Simulation summary

AgCu8B8C31N32 [Cm] | r2SCAN | unit cell volume 2530 Å³ | number of formula units Z 2
MgIn2CdCl6 [R3] | LDA | unit cell volume (hexagonal axes) 729.4 Å³ | number of formula units Z 3